Simulation summary

## NiPd2Be3 (P4/mmm)
GGA-PBEsol results
volume: 10.2 Å^3/atom